Calculated properties

With rVV10, we obtain for InCl2Br in No. 12 a unit-cell volume of 455.0 Å³ and a number of atoms in the cell of 16.